DFT results

- TlSeCN (P4/nmm): r2SCAN+rVV10 volume of the unit cell 188.6 Å³, number of formula units Z 2